Calculations on Cu3Au-type GeMn3 with MS-PBEl (remark: other calculations of this phase find no net moment) yield a M_tot per f.u. of 6.96 Bohr magnetons.

With r²SCAN, we obtain for orthorhombic Cr3Ir7 (space group Amm2) a magnetic moment of 0.00 μB per formula unit.

Calculations on orthorhombic B3NiW3 (space group Cmcm) with r²SCAN yield a net magnetic moment of 0.00 μB per formula unit.

With HSE06, we obtain for rhombohedral AlBBaO4 (space group R3) a total spin moment per formula unit of 0.00 μB.